First-principles data

When Ba2Ca3Bi4 (P2_1/c, #14) is calculated with HSE06 + spin-orbit coupling, the σ/τ at zero doping and T = 300 K is 0.0042 ×10¹⁸ per Ω m s, the σ/τ at zero doping and T = 600 K is 0.27 ×10¹⁸ per Ω m s and the σ/τ at zero doping and T = 900 K is 1.3 ×10¹⁸ per Ω m s.